Calculated properties

crystal, symmetry, system, functional, remark, result
Ga3MgPd4, R-3m, -, r2SCAN, -, colour CIELAB (L*) 74; colour CIELAB (a*) 18; colour CIELAB (b*) 12; colour CIELAB (C*) 21
CrP, P63/mmc, -, r2SCAN, -, permittivity at 633 nm (ε1) 7.4; permittivity at 633 nm (ε2) 14
STeZn2, Cm, -, r2SCAN+rVV10, -, bulk modulus 64 GPa
K2O2, Cmce, negative charge carriers (e⁻), r2SCAN + SOC, -, Seebeck coefficient at 900 K (doping 1e+18 per cm³) -716 μV/K; Seebeck coefficient at 900 K (doping 1e+19 per cm³) -518 μV/K; Seebeck coefficient at 900 K (doping 1e+20 per cm³) -322 μV/K; Seebeck coefficient at 900 K (doping 1e+21 per cm³) -139 μV/K
C4HfTi3, Pm-3m, -, PBEsol, -, bulk modulus 258 GPa
GaN2Sc, Pna21, -, HSE06, -, computed least direct gap 4.57 eV; density 4.65 g/cm³; energy above competing phases 186 meV/atom
HfZrTi2Pd2, P4mm, -, r2SCAN, -, volume 17.8 Å³ per atom
Hf2Ir3Rh3, Pmmm, 193Ir nuclear gamma resonance (NGR) spectrum, r2SCAN, -, mean isomer shift against Ir metal 0.81 mm/s
CaHNaO4Si, P21, negative charge carriers (e⁻), r2SCAN + SOC, -, highest power factor over relaxation time (300 K) 2.8 ×10¹⁰ W/(m K² s); highest power factor over relaxation time (600 K) 8.0 ×10¹⁰ W/(m K² s); highest power factor over relaxation time (900 K) 14 ×10¹⁰ W/(m K² s)
MoSi3C4, P3m1, -, PBEsol, -, lowest optical phonon at the zone centre (negative if imaginary) 113.0 cm⁻¹
Rh(110) (Fm-3m) grown on CuBS2(110) (I-42d), -, -, r2SCAN+rVV10, this method failed a lab check: work of separation, work of separation 2.16 J/m²
As4CdGa2Ge, P2221, -, r2SCAN+rVV10, -, shear modulus 38 GPa; Young's modulus 95 GPa
Ca7Y, Fm-3m, -, r2SCAN, -, volume 41.5 Å³ per atom
GdNi2O4, Fd-3m, -, r2SCAN, -, formation energy -1.90 eV per atom
Al4BSb5, R3m, -, rev-vdW-DF2, -, formation energy 0.02 eV per atom
K2PuO2F4, C2/m, -, r2SCAN, -, energy above hull 17 meV/atom; cohesive energy 4.65 eV/atom; density 4.90 g/cm³; formation energy with spin-orbit coupling -3.115 eV/atom
In3NaP2Te2, P-4m2, -, HSE06, -, lowest optical phonon at the zone centre (negative if imaginary) 27.89 cm⁻¹
As4Ni4Ti2Zr, Pm, -, r2SCAN, -, formation energy -0.78 eV per atom
Li2MgHgSb2, P-4m2, -, PET-OMAD-S (machine-learned potential), -, formation energy -0.42 eV per atom
AsCdK, Pnma, -, r2SCAN, -, volume 25.9 Å³ per atom
Al4La6Pt13, Im-3m, -, r2SCAN, -, shear modulus 42.8 GPa; Young's modulus 116 GPa; Poisson ratio 0.36; density 12.5 g/cm³; hydrostatic bulk modulus 137 GPa; universal anisotropy index 0.85
AlNaPoTe, Ima2, -, r2SCAN+D3(BJ)-ATM, -, highest zone-centre vibration of the computed cell 330.2 cm⁻¹
CuInTe2(110) (I-42d) grown on CdSnAs2(110) (I-42d), -, -, r2SCAN+rVV10, -, work of separation 1.14 J/m²; shortest distance across 2.35 Å; interface dipole -0.06 eV
K3HgF7, Cm, -, HSE06, -, sizes of the largest moments within atomic spheres (Hg) 0.52 μB; sizes of the largest moments within atomic spheres (F) 0.34 μB
GaHf3Ni8, R3m, -, r2SCAN, -, states at the Fermi level 0.64 per eV per atom
Ir2MgSc, P4/mmm, -, r2SCAN, -, bulk modulus 168 GPa
Ge4La2PtRh3, P-4m2, -, r2SCAN, -, mean Bader charge (La) 1.60 e; mean Bader charge (Rh) -0.82 e; mean Bader charge (Pt) -0.95 e; mean Bader charge (Ge) 0.05 e
Bi2GeS4, R-3m, -, rev-vdW-DF2, -, density 6.02 g/cm³; energy above competing phases 33 meV/atom
AlO8VW2(111) surface, P2/c, "outermost layer 2 O, subsurface 2 O and 2 O", r2SCAN+U, -, surface energy 1.16 J/m²
GeHInSr, P3m1, -, SevenNet-0 (machine-learned potential), -, lowest optical phonon at the zone centre (negative if imaginary) 69.44 cm⁻¹
TlF(100) (Pbcm) on top of CsPbBr3(010) (Pnma), -, -, r2SCAN+rVV10 with HSE06 band edges, -, valence offset (film less substrate) -0.609 eV; conduction offset (film less substrate) 1.22 eV
MgLa2TiO6, R-3, on the lattice of MgLa2SnO6, r2SCAN, -, computed smallest direct gap 3.651 eV